- Na3Bi (space group Fm-3m, no. 225): r2SCAN unit cell volume (16 atoms) 440.0 Å³, volume per atom 27.50 Å³
- Y3NiPt (space group R3, no. 146): r2SCAN unit cell volume (hexagonal axes) 1054 Å³, number of atoms in the cell 45